Q: What does r2SCAN+rVV10 give for the calcium gallium selenide CaGa$_2$Se$_4$ in P$\bar{3}$m1?
A: The cell volume V (7 atoms) is 180.2 Å³.

Q: What does PBEsol give for the calcium iron phosphide CaFe$_2$P$_2$ in I4/mmm?
A: The cell volume V (Z = 2) is 138.4 Å³.

Q: What does r²SCAN give for Sr2TeO5 in P21/c?
A: The cell volume V (Z = 4) is 471.0 Å³.

Q: What does r²SCAN give for intermetallic CaCu$_2$ in Imma?
A: The cell volume V (Z = 4) is 217.7 Å³.

Q: What does r2SCAN+rVV10 give for the lithium calcium carbide Li$_2$CaC$_3$ in I4/mmm?
A: The cell volume V (Z = 2) is 135.8 Å³.

Q: What does PET-MAD-S 1.6 (machine-learned potential) give for the magnesium gold gallium sulfide Mg$_2$AuGaS$_4$ in I$\bar{4}$2m?
A: The cell volume V (Z = 2) is 350.7 Å³.

Task: estimate the r²SCAN result for Hf$_3$Si$_4$C$_7$ in R3m.
Answer: cell volume V (hexagonal axes) 531.6 Å³ and number of atoms in the cell 42

Q: What does r²SCAN give for intermetallic Lu$_2$Zn$_{17}$ in R$\bar{3}$m?
A: The cell volume V (hexagonal axes, 57 atoms) is 863.4 Å³ and the volume per atom is 15.15 Å³.

Task: estimate the r²SCAN result for intermetallic EuPdSn in Pnma.
Answer: cell volume V (12 atoms) 284.2 Å³ and volume per atom 23.68 Å³

Q: What does optB88-vdW give for the tungsten silicide WSi$_2$ in Fm$\bar{3}$m?
A: The cell volume V (Z = 4) is 207.1 Å³ and the volume per atom is 17.26 Å³.

Task: estimate the r²SCAN result for Mg2PdH4 in C2/c.
Answer: cell volume V (Z = 8) 611.0 Å³

Q: What does r²SCAN give for BiRh3S6 in P-31c?
A: The cell volume V is 421.8 Å³ and the number of formula units Z is 2.